Computed values

[r²SCAN+rVV10] BNH2F2 (Cmc2_1): energy above hull = 17 meV/atom, cohesive energy = 4.73 eV/atom, density = 2.37 g/cm³